Simulation summary

We ran MACE-MPA-0 (machine-learned potential) on AlB2-type VB$_2$ and found that its unit-cell volume (3 atoms) is 23.48 Å³. We ran DFT-r2SCAN on In$_2$Au$_4$Y$_3$ in Amm2 and found that its cell volume is 401.8 Å³ and its number of atoms in the cell is 18. When Sc2PdCu in Fm-3m is calculated with vdW-DF3-opt1, the volume of the conventional unit cell (16 atoms) is 272.1 Å³ and the volume per atom is 17.01 Å³. When MgBr$_2$ in C2/m is calculated with MACE-MPA-0+D3(BJ) (machine-learned potential), the unit cell volume is 157.1 Å³ and the number of atoms in the cell is 6. We ran PBE+D3(BJ) on hexagonal ZnTe in P6$_3$mc and found that its unit cell volume is 112.7 Å³ and its number of formula units Z is 2. We ran DFT-r2SCAN on MgSe in P3m1 and found that its unit cell volume (Z = 6) is 315.6 Å³ and its volume per atom is 26.30 Å³. When Mo$_3$VTlS$_8$ in P$\bar{6}$m2 is calculated with r²SCAN+rVV10, the conventional cell volume (Z = 1) is 283.5 Å³. We ran DFT-PBEsol on Ti$_3$WO$_8$ in Immm (remark: doubtful) and found that its volume of the unit cell is 255.1 Å³ and its number of atoms in the cell is 24.